tetragonal Ti3Mn2Ag (space group P4/mmm); r2SCAN meta-GGA; ⟨V_Bader⟩(Ti) 10.6 Å³; ⟨V_Bader⟩(Mn) 16.7 Å³; ⟨V_Bader⟩(Ag) 21.5 Å³
rhombohedral Mg6RhGa12 (space group R-3); r2SCAN meta-GGA; ⟨V_Bader⟩(Mg) 6.5 Å³; ⟨V_Bader⟩(Rh) 24.1 Å³; ⟨V_Bader⟩(Ga) 23.2 Å³
YRhIr2B (space group P4/mmm); r2SCAN meta-GGA; ⟨V_Bader⟩(Y) 12.8 Å³; ⟨V_Bader⟩(Rh) 16.7 Å³; ⟨V_Bader⟩(Ir) 19.1 Å³; ⟨V_Bader⟩(B) 6.0 Å³
orthorhombic K2SrTiO4 (space group Pmn21); r2SCAN meta-GGA; ⟨V_Bader⟩(K) 21.1 Å³; ⟨V_Bader⟩(Sr) 20.2 Å³; ⟨V_Bader⟩(Ti) 8.7 Å³; ⟨V_Bader⟩(O) 20.4 Å³